## TaCoIrAl (F-43m)
r²SCAN results
volume of the unit cell (16 atoms): 229.1 Å³

## Cd6RhCl3 (R-3c)
r2SCAN+rVV10 results
cell volume (hexagonal axes): 1478 Å³
number of formula units Z: 6

## Ta6RhPt (P4/mmm)
PBEsol results
cell volume V (Z = 1): 134.7 Å³

## WCo2Pt (I-4m2)
EAM (force field) results
unit cell volume (8 atoms): 107.2 Å³
volume per atom: 13.40 Å³

## WCo4Al3 (I4/mmm)
r2SCAN+rVV10 results
cell volume: 190.9 Å³
number of atoms in the cell: 16

## HgAlGaSe2Te2 (C2)
PET-OMAD-S (machine-learned potential) results
unit-cell volume (Z = 2): 398.5 Å³

## MnCo (Pm-3m)
PBEsol results
conventional cell volume (2 atoms): 22.18 Å³

## InMoO4F (C2/m)
r2SCAN+rVV10 results
remark: doubtful: it relaxed to a cell whose proportions differ from the given one's by over 8%
unit cell volume (28 atoms): 446.6 Å³
volume per atom: 15.95 Å³

## AuAgSb4 (P2/m)
PET-OMAD-S (machine-learned potential) results
unit cell volume (Z = 1): 146.0 Å³

## NiFe2SnO6 (Pnnm)
r2SCAN+U results
unit-cell volume (20 atoms): 222.4 Å³
volume per atom: 11.12 Å³

## Rb13Fe4O17 (P-1)
r2SCAN+U results
unit-cell volume (34 atoms): 683.7 Å³

## ordered Mg0.2Cd0.8S0.8Te0.2 (I-4m2)
PBE results
unit cell volume (20 atoms): 544.9 Å³
volume per atom: 27.24 Å³

## akimotoite (magnesium metasilicate)
MACE-MPA-0 (machine-learned potential) results
unit cell volume (hexagonal axes, Z = 6): 271.3 Å³

## Sn4Se5S3 (Cm)
PET-MAD-S 1.6 (machine-learned potential) results
conventional cell volume: 617.2 Å³
number of formula units Z: 2

## Ag2Al3 (P1)
r²SCAN results
unit cell volume: 164.1 Å³
number of atoms in the cell: 10

## InGa3Sb4 (Pm-3m)
r²SCAN results
volume of the unit cell: 199.3 Å³
number of formula units Z: 1

## HfTiO4 (Pmmm)
PBE results
volume of the unit cell (12 atoms): 140.9 Å³
volume per atom: 11.74 Å³

## HfZr3O8 (Pmm2)
PBEsol results
unit cell volume (12 atoms): 250.2 Å³

## ordered Ga0.75Al0.25P0.75Sb0.25 (R3m)
PET-OMat-S (machine-learned potential) results
volume of the conventional unit cell (hexagonal axes): 550.0 Å³
number of atoms in the cell: 24
volume per atom: 22.92 Å³

## NaW2O6 (I4/mmm)
PBEsol results
unit cell volume: 448.9 Å³
number of formula units Z: 4
volume per atom: 12.47 Å³

## OsPtAl2 (P4/mmm)
r²SCAN results
volume of the conventional unit cell (4 atoms): 54.84 Å³

## Sn4SbTe5 (I4/mmm)
r2SCAN+rVV10 results
unit cell volume (Z = 2): 629.8 Å³

## Ti4NbIn3 (P4/mmm)
r²SCAN results
unit cell volume (8 atoms): 147.3 Å³

## Au3In2Sb (C2/m)
PET-OMAD-S (machine-learned potential) results
volume of the unit cell: 251.3 Å³
number of atoms in the cell: 12

## double perovskite Ba2ScNbO6
PBE results
unit cell volume (Z = 4): 573.5 Å³

## Li6NIBr2 (C2/m)
r²SCAN results
volume of the conventional unit cell (20 atoms): 398.8 Å³

## h-yttrium indium oxide
r2SCAN+rVV10 results
unit-cell volume: 417.0 Å³
number of atoms in the cell: 30

## sodium disulfide (C2/m)
PBEsol results
unit-cell volume (8 atoms): 167.5 Å³

## GdO2 (Fm-3m)
HSE06 results
conventional cell volume: 164.0 Å³
number of formula units Z: 4

## La2Mg4IrCu (Amm2)
r²SCAN results
unit cell volume (Z = 2): 369.1 Å³
volume per atom: 23.07 Å³

## YHfNi2P2 (P63/mmc)
r²SCAN results
conventional cell volume: 187.0 Å³
number of atoms in the cell: 12

## ScZrCo2 (P4/mmm)
r²SCAN results
unit cell volume: 64.00 Å³
number of formula units Z: 1